Simulation summary

Y4MnS7 (Cm) by DFT (r2SCAN) -> dω/dP of the highest-frequency phonon 5.3 cm-1/GPa, γ_i of the highest-frequency mode 1.24, lowest mode Grüneisen parameter γ_i, excluding modes below 50 cm-1 1.07, bulk modulus B 77 GPa